First-principles data

Mg2PdAl3 in R-3m was studied in r2SCAN, where its elastic constant C11 equals 148 GPa, its elastic constant C12 equals 59.0 GPa, its elastic constant C13 equals 49.6 GPa, its elastic constant C33 equals 202 GPa, its elastic constant C44 equals 52.5 GPa and its elastic constant C14 equals 14.8 GPa.